{"formula": "SrCdSbH", "sg": "P3m1", "xc": "MACE-MPA-0 (machine-learned potential)", "unit cell volume (Z = 1) [Å³]": 96.49}
{"formula": "CaCd2O3", "sg": "P-3m1", "xc": "DFT (PBEsol)", "volume of the conventional unit cell (Z = 1) [Å³]": 78.75, "volume per atom [Å³]": 13.13}
{"formula": "Ni4Cu3", "sg": "I4/mmm", "xc": "DFT (PBEsol)", "unit cell volume [Å³]": 150.4, "number of formula units Z": 2, "volume per atom [Å³]": 10.74}
{"formula": "AgAlTeSe", "sg": "I212121", "xc": "DFT (r2SCAN)", "cell volume V (Z = 4) [Å³]": 439.1}